monoclinic Al2AgSi2As5 (C2, No. 5), temperature: 300, grain: 50
functional: Boltzmann equation in r2SCAN
mean lattice thermal conductivity at 300 K by the Boltzmann equation in r2SCAN: 9.10 W/(m K)
lattice thermal conductivity in its worst direction at 300 K by the Boltzmann equation in r2SCAN: 8.70 W/(m K)
ratio of the best direction's lattice thermal conductivity to the worst's at 300 K by the Boltzmann equation in r2SCAN: 1.08
mean width of the phonons, as a share of their frequency, at 300 K by the Boltzmann equation in r2SCAN: 0.73 %
share of the lattice thermal conductivity that is tunnelling between modes at 300 K by the Boltzmann equation in r2SCAN: 1.18 %
mean lattice thermal conductivity in r2SCAN at 300 K in grains of 50 nm: 2.8 W/(m K)

Sc2PdSi (Amm2)
functional: DFT-r2SCAN
interband ε2 (0.5 eV): 23
interband ε2 (0.75 eV): 32
interband ε2 (1 eV): 40
interband ε2 (1.25 eV): 29
interband ε2 (1.5 eV): 21
interband ε2 (2 eV): 17

CoNi2Pt3 (Cmmm)
functional: DFT-r2SCAN
nearest neighbours (Co–Pt): 2.61 Å
nearest neighbours (Ni–Pt): 2.62 Å

orthorhombic CuPbRbF6 (Imma, No. 74)
functional: r2SCAN+U
field gradient Vzz (Rb): 3.71 ×10²¹ V/m²
field gradient's asymmetry (Rb): 0.98
quadrupole coupling size (Rb): 12.0 MHz
highest NQR line (Rb): 6.89 MHz
field gradient Vzz (Pb): -18.1 ×10²¹ V/m²
field gradient's asymmetry (Pb): 0.99

orthorhombic PdMg2O4 (Cmmm, No. 65)
functional: RPA@r2SCAN
energy of formation: -1.96 eV per atom

monoclinic Sn5MnBr12 (C2/m, No. 12)
functional: DFT-HSE06
theoretical band gap: 2.92 eV

orthorhombic BiCa4NTe (Cmcm, No. 63)
functional: r2SCAN+rVV10
elastic constant (C11): 104 GPa
elastic constant (C12): 22.7 GPa
elastic constant (C13): 22.7 GPa
elastic constant (C22): 103 GPa
elastic constant (C23): 23.3 GPa
elastic constant (C33): 103 GPa

Y2NiZnSi2 (Pmm2)
functional: DFT-r2SCAN
quadrupole coupling size (Zn): 8.78 MHz
highest NQR line (Zn): 2.58 MHz

cubic GaZrPt2 (Fm-3m, No. 225)
functional: DFT-r2SCAN
states at the Fermi level: 0.52 per eV per atom

monoclinic Ga2Cu2TeS3 (C2, No. 5), (11-1) facet, Cu-terminated, with 2 S beneath, from the bulk band edges
functional: DFT-HSE06
surface ionization energy: 5.76 eV

MgHgSi2P4 (I-4), Si vacancy, site 2d at 0 0.5 0.75, in the growth that favours it most
functional: r2SCAN with HSE06 band edges
remark: further charges may be stable
formation energy with Fermi level in mid gap: 2.29 eV

triclinic C14H10N2O9Re2 (P-1, No. 2)
functional: r2SCAN+rVV10
energy above hull: 272 meV/atom
cohesive energy: 5.39 eV/atom
density: 2.72 g/cm³
formation energy with spin-orbit coupling: -0.454 eV/atom